Fm-3m ScSb(100) on Imma Zn2SnO4(010) [spinel (110)]; r2SCAN+rVV10; shortest distance across 1.90 Å; interface dipole 0.0793 eV
PdTe(10-10) (P6_3/mmc)/Bi2MgO6(110) (P4_2/mnm) interface; r2SCAN+rVV10; shortest distance across 1.95 Å; interface dipole -1.84 eV